DFT results

Ag2Zn2TeO6 in C2/m, No. 12 by r2SCAN meta-GGA => highest phonon frequency ω_max 691 cm⁻¹, maximum longitudinal phonon frequency at the Gamma point 691 cm⁻¹, DOS-weighted average phonon frequency ω_av 317 cm⁻¹, first-moment Debye temperature 609 K, largest phonon band gap 0 cm⁻¹, zero-point energy 59.0 meV per atom
SrSO4 in P2_1/c, No. 14 by r2SCAN meta-GGA => highest phonon frequency ω_max 1242 cm⁻¹, maximum longitudinal phonon frequency at the Gamma point 1242 cm⁻¹, DOS-weighted average phonon frequency ω_av 472 cm⁻¹, first-moment Debye temperature 906 K, largest phonon band gap 329 cm⁻¹, zero-point energy 87.9 meV per atom
YWN3 in C2/c, No. 15 by r2SCAN meta-GGA => highest phonon frequency ω_max 1053 cm⁻¹, DOS-weighted average phonon frequency ω_av 393 cm⁻¹, first-moment Debye temperature 753 K, largest phonon band gap 209 cm⁻¹, zero-point energy 73.0 meV per atom, isochoric specific heat capacity (298 K) 0.291 J g⁻¹ K⁻¹
Li6UO6 in R-3m, No. 166 by r2SCAN meta-GGA => highest phonon frequency ω_max 764 cm⁻¹, maximum longitudinal phonon frequency at the Gamma point 737 cm⁻¹, DOS-weighted average phonon frequency ω_av 397 cm⁻¹, first-moment Debye temperature 761 K, largest phonon band gap 13 cm⁻¹, zero-point energy 73.8 meV per atom
BaSrZnS3 in Pnma, No. 62 by r2SCAN+rVV10 => highest phonon frequency ω_max 336 cm⁻¹, maximum longitudinal phonon frequency at the Gamma point 336 cm⁻¹, DOS-weighted average phonon frequency ω_av 168 cm⁻¹, first-moment Debye temperature 322 K, largest phonon band gap 0 cm⁻¹, zero-point energy 31.3 meV per atom